Q: What does PBEsol give for strontium nickelate in Pm-3m?
A: The volume of the unit cell is 54.18 Å³, the number of atoms in the cell is 5 and the volume per atom is 10.84 Å³.

Q: What does PET-MAD-S 1.6 (machine-learned potential) give for ScHfP2 in R-3m?
A: The cell volume V (hexagonal axes, 12 atoms) is 219.1 Å³ and the volume per atom is 18.25 Å³.